Crystal	Symmetry	Theory	Atomic volume [Å3/atom]
monoclinic LiNi₂AlO₆	C2/m	DFT-r2SCAN	10
tetragonal Ta₂IrCu	I4/mmm	DFT-r2SCAN	15